Simulation summary

Calculations on Sr2In6Ga (P-3m1) with r²SCAN+SOC yield a unit-cell volume of 245.7 Å³ and a number of atoms in the cell of 9. Calculations on 2H-WTe2 with r²SCAN+rVV10 yield a volume of the conventional unit cell (Z = 2) of 155.0 Å³. With r²SCAN+rVV10, we obtain for SO3 (P21/c) a cell volume V (Z = 4) of 203.2 Å³ and a volume per atom of 12.70 Å³. Calculations on Ti6Fe5Ru (Immm) with DFT-r2SCAN yield a unit cell volume (24 atoms) of 312.0 Å³. With PET-MAD-S 1.6 (machine-learned potential), we obtain for A15 Zr3Au a cell volume (8 atoms) of 167.8 Å³. Calculations on KIrSe2 (R-3m) with DFT-PBEsol yield a cell volume (hexagonal axes) of 267.9 Å³ and a number of formula units Z of 3. Calculations on Ba4SeS2Te (Pmmm) with DFT-PBEsol yield a unit cell volume of 282.0 Å³ and a number of formula units Z of 1. Calculations on FeGe3SeSTe2 (Pm) with PET-OMat-S (machine-learned potential) (remark: not the ground state) yield a volume of the conventional unit cell (8 atoms) of 203.0 Å³. With r²SCAN+U, we obtain for NiZrF6 (Fm-3m) a unit cell volume of 514.2 Å³ and a number of atoms in the cell of 32. With DFT-r2SCAN, we obtain for V9Mo4 (R-3m) a cell volume (hexagonal axes) of 551.8 Å³ and a number of atoms in the cell of 39. Calculations on NbMo2F9 (P-3m1) with r²SCAN+U yield a unit cell volume (12 atoms) of 210.4 Å³. Calculations on PtTi2O6 (P21/c) with DFT-r2SCAN yield a cell volume (Z = 8) of 748.8 Å³.